NbRuBi (space group F-43m, #216) by r²SCAN -> conventional cell volume (Z = 4) 247.3 Å³, volume per atom 20.61 Å³
FeCl2 (space group C2/m, #12) by rev-vdW-DF2 (remark: not the ground state) -> volume of the unit cell (Z = 2) 123.4 Å³
CuCdBS3 (space group Cc, #9) by r²SCAN+rVV10 -> cell volume V (Z = 4) 418.3 Å³
chalcopyrite ZnSiAs2 (space group I-42d) by PBEsol -> volume of the conventional unit cell (Z = 4) 340.6 Å³
Li7TaO6 (space group R3, #146) by r²SCAN+SOC -> unit cell volume (hexagonal axes) 383.9 Å³, number of atoms in the cell 42
ScNi2Rh (space group P4/mmm, #123) by r²SCAN -> unit cell volume (Z = 1) 53.28 Å³
Li2Cu3F6 (space group C2/m, #12) by PBE -> unit-cell volume 277.2 Å³, number of formula units Z 2, volume per atom 12.60 Å³
VFe2Ir (space group P4/mmm) by r²SCAN -> unit cell volume 51.36 Å³, number of formula units Z 1, volume per atom 12.84 Å³
Sc2Mo3Si4 (space group P21/c, #14) by r²SCAN -> unit cell volume 280.1 Å³, number of formula units Z 2
hexagonal Laves phase HfFe2 by r²SCAN -> volume of the unit cell (Z = 4) 174.4 Å³, volume per atom 14.53 Å³
SnGe9 (space group Cm, #8) by GFN1-xTB (tight binding) -> conventional cell volume 499.9 Å³, number of formula units Z 2, volume per atom 24.99 Å³
YGe2 (space group Fddd, #70) by BEEF-vdW -> cell volume V (Z = 8) 532.8 Å³, volume per atom 22.20 Å³
In5As3Sb2 (space group Imm2, #44) by r²SCAN -> unit cell volume 621.1 Å³, number of atoms in the cell 20
VMoSb4 (space group Cm, #8) by PET-OMAD-S (machine-learned potential) -> unit-cell volume (Z = 2) 246.3 Å³
Nd4InSbS9 (space group P43212, #96) by r²SCAN -> volume of the conventional unit cell 2922 Å³, number of formula units Z 8
Rb2TiBr4Cl2 (space group I4/mmm, #139) by HSE06 -> volume of the conventional unit cell (18 atoms) 584.1 Å³